Simulation summary

[r²SCAN] Sn₃GaCu₄Sr₂ in P-4m2: magnitude of the Ga quadrupole coupling constant = 19.9 MHz, position of the highest-frequency peak in the gallium NQR spectrum = 9.97 MHz
[r²SCAN] BiZn₂Sc₅ in I4/mcm: magnitude of the Bi quadrupole coupling constant = 131 MHz, position of the highest-frequency peak in the bismuth NQR spectrum = 21.9 MHz
[r²SCAN] TiTaFeRu in P4mm: magnitude of the Ru quadrupole coupling constant = 7.49 MHz, position of the highest-frequency peak in the ruthenium NQR spectrum = 2.25 MHz
[r²SCAN] NaSrPt6B2 in P6/mmm: magnitude of the Sr quadrupole coupling constant = 89.2 MHz, position of the highest-frequency peak in the strontium NQR spectrum = 14.9 MHz, η of the EFG at B = 0.00
[r²SCAN] Mn₂VTi in P4/mmm: magnitude of the V quadrupole coupling constant = 0.830 MHz, position of the highest-frequency peak in the vanadium NQR spectrum = 0.178 MHz, electric field gradient V_zz at Mn = 0.33 ×10²¹ V/m², η of the EFG at Mn = 0.00, magnitude of the Mn quadrupole coupling constant = 2.63 MHz, position of the highest-frequency peak in the manganese NQR spectrum = 0.788 MHz
[r2SCAN+rVV10] Cs2CoCrS4 in Fddd: magnitude of the Co quadrupole coupling constant = 71.9 MHz, position of the highest-frequency peak in the cobalt NQR spectrum = 14.4 MHz, electric field gradient V_zz at Cr = 1.90 ×10²¹ V/m², η of the EFG at Cr = 0.79, magnitude of the Cr quadrupole coupling constant = 6.87 MHz, position of the highest-frequency peak in the chromium NQR spectrum = 3.77 MHz
[r2SCAN+rVV10] CoNSe in C2/m: magnitude of the N quadrupole coupling constant = 5.63 MHz, position of the highest-frequency peak in the nitrogen NQR spectrum = 4.23 MHz, electric field gradient V_zz at Se = -6.57 ×10²¹ V/m², η of the EFG at Se = 0.34
[r²SCAN] Sr2GaGe in P21/m: magnitude of the Ge quadrupole coupling constant = 13.4 MHz, position of the highest-frequency peak in the germanium NQR spectrum = 2.19 MHz
[r2SCAN+U] TiCeO₃Cl in C2/m: magnitude of the Cl quadrupole coupling constant = 2.69 MHz, position of the highest-frequency peak in the chlorine NQR spectrum = 1.49 MHz
[r²SCAN] CoNiZn2 in I4/mmm: magnitude of the Ni quadrupole coupling constant = 9.23 MHz, position of the highest-frequency peak in the nickel NQR spectrum = 4.61 MHz, electric field gradient V_zz at Zn = -1.97 ×10²¹ V/m², η of the EFG at Zn = 0.00, magnitude of the Zn quadrupole coupling constant = 5.81 MHz, position of the highest-frequency peak in the zinc NQR spectrum = 1.74 MHz
[r2SCAN+rVV10] C₄H₈CuF₂N₂O₂ in P2₁/c: magnitude of the Cu quadrupole coupling constant = 115 MHz, position of the highest-frequency peak in the copper NQR spectrum = 58.5 MHz, electric field gradient V_zz at O = -11.3 ×10²¹ V/m², η of the EFG at O = 0.68, magnitude of the O quadrupole coupling constant = 6.98 MHz, position of the highest-frequency peak in the oxygen NQR spectrum = 1.95 MHz
[r2SCAN+rVV10] Na₂TiO₆H₆ in R-3: magnitude of the Ti quadrupole coupling constant = 1.31 MHz, position of the highest-frequency peak in the titanium NQR spectrum = 0.282 MHz, electric field gradient V_zz at O = 11.8 ×10²¹ V/m², η of the EFG at O = 0.25, magnitude of the O quadrupole coupling constant = 7.30 MHz, position of the highest-frequency peak in the oxygen NQR spectrum = 2.16 MHz